Computed values

Crystal; Symmetry; Method; Remark; Photon energy at which the direct absorption coefficient reaches 1 μm⁻¹ [eV]; Computed absorption onset energy minus bandgap [eV]; Photon energy at which the direct absorption coefficient reaches 10 μm⁻¹ [eV]; Direct-transition absorption coefficient α(589 nm) [per μm]; Maximum theoretical PV efficiency for a 0.5-micrometer-thick absorber (direct absorption only) [%]
Cu₂NiSiO₅; C2/m, No. 12; r2SCAN+U shifted to the HSE06 gap; -; 3.60; 0.06; 3.86; 0.00; 0.8
RbCuZnS2; Cmme; r2SCAN shifted to the HSE06 gap; -; 3.64; 0.27; 4.11; 0.00; 0.9
Pm₂MnCl₈; C2/m, No. 12; r2SCAN+U+rVV10 shifted to the HSE06 gap; 4f levels left out; 5.34; 1.08; 5.89; 0.00; 0.0
MnF4; C2/c; r2SCAN+U+rVV10 shifted to the HSE06 gap; -; 3.87; 0.32; 5.35; 0.00; 0.4
Cs₃Tb₂DyS₆; C2/m, No. 12; r2SCAN+rVV10 shifted to the HSE06 gap; 4f levels left out; 3.56; 0.57; 3.71; 0.00; 0.9
La₂MgS₄; I4̄2d, No. 122; r2SCAN shifted to the HSE06 gap; -; 3.19; 0.21; 3.63; 0.00; 2.9
witherite (barium carbonate); Pnma, No. 62; r2SCAN shifted to the HSE06 gap; -; 7.22; 0.94; 8.08; 0.00; 0.0
BaPdF₄; Fddd, No. 70; r2SCAN shifted to the HSE06 gap; -; 3.63; 0.12; 3.67; 0.00; 0.7
C6H8N12Zn; P-1; r2SCAN+rVV10 shifted to the HSE06 gap; -; 4.77; 0.25; 5.84; 0.00; 0.0
Al₇BN₈; Cm, No. 8; r2SCAN shifted to the HSE06 gap; -; 5.21; 0.13; 6.43; 0.00; 0.0
Li₂MoOF₅; Cm, No. 8; r2SCAN+U shifted to the HSE06 gap; -; 3.44; 0.12; 5.70; 0.00; 0.9
alpha-eucryptite (LiAlSiO₄); -; r2SCAN shifted to the HSE06 gap; -; 7.61; 0.58; 8.47; 0.00; 0.0
CsCr(NH₃)₆(ClO₄)₂Cl₂; R3̄, No. 148; r2SCAN+U+rVV10 shifted to the HSE06 gap; -; 6.40; 0.26; 7.86; 0.00; 0.0
K₂U₂MoO₁₀; P2₁/c, No. 14; r2SCAN shifted to the HSE06 gap; -; 3.84; 0.11; 4.14; 0.00; 0.2
CsNBr; P3̄m1, No. 164; r2SCAN+rVV10 shifted to the HSE06 gap; -; 5.49; 0.14; 5.53; 0.00; 0.0
GaPOSe₃; P1, No. 1; r2SCAN shifted to the HSE06 gap; -; 3.27; 0.24; 3.51; 0.00; 2.4
BaBPO5; P3121; r2SCAN shifted to the HSE06 gap; -; 8.39; 0.86; 8.78; 0.00; 0.0
MnGe₃I₈; R3̄m, No. 166; r2SCAN+U+rVV10 shifted to the HSE06 gap; -; 3.09; 0.24; 3.21; 0.00; 3.6
BaLaZnNbO₆; P1, No. 1; r2SCAN shifted to the HSE06 gap; -; 4.92; 0.07; 5.25; 0.00; 0.0
CoTe₆O₁₃; P1̄, No. 2; r2SCAN+U shifted to the HSE06 gap; -; 3.98; 0.06; 4.28; 0.00; 0.0
(H₃O)SO₃Cl; Pnma, No. 62; r2SCAN+rVV10 shifted to the HSE06 gap; -; 6.78; 0.38; 7.11; 0.00; 0.0
Cs2NpF8; I4/mmm; r2SCAN shifted to the HSE06 gap; -; 4.88; 1.65; 4.97; 0.00; 0.1
Li₃Co(BO₃)₂; P1̄, No. 2; r2SCAN+U shifted to the HSE06 gap; -; 3.09; 0.01; 3.46; 0.00; 3.4
C₁₁H₁₆N₆O₆; P1̄, No. 2; r2SCAN+rVV10 shifted to the HSE06 gap; -; 4.67; 0.04; 5.05; 0.00; 0.0
K₂LaAcO₄; P2/m, No. 10; r2SCAN shifted to the HSE06 gap; -; 5.09; 0.28; 5.55; 0.00; 0.0
C₁₁H₁₃NO₂; C2, No. 5; r2SCAN+rVV10 shifted to the HSE06 gap; -; 4.27; 0.15; 4.33; 0.00; 0.0
C₈H₁₉AlCl₂N₂; P2₁, No. 4; r2SCAN+rVV10 shifted to the HSE06 gap; -; 5.68; 0.29; 7.94; 0.00; 0.0
C₉H₁₂N₆O₅; P1̄, No. 2; r2SCAN+rVV10 shifted to the HSE06 gap; -; 3.42; 0.09; 4.09; 0.00; 0.5
Nd₄Al₂O₉; P2₁/c, No. 14; r2SCAN shifted to the HSE06 gap; 4f levels left out; 5.78; 0.20; 6.47; 0.00; 0.0
KGeBrF₂; P2₁/m, No. 11; r2SCAN+rVV10 shifted to the HSE06 gap; -; 4.63; 0.08; 4.67; 0.00; 0.0
manganese borohydride; I4₁/acd, No. 142; r2SCAN shifted to the HSE06 gap; -; 5.41; 0.08; 5.53; 0.00; 0.0
C₃H₅CuIN₃S; P2₁/c, No. 14; r2SCAN+rVV10 shifted to the HSE06 gap; -; 3.76; 0.03; 3.81; 0.00; 0.4